Compound & Symmetry & Theory & Re ε$_{r}$ at 633 nm wavelength & Imaginary relative permittivity (2nk) at 633 nm \\
\hline
TaW2 & Fmmm & r2SCAN & -3.2 & 23 \\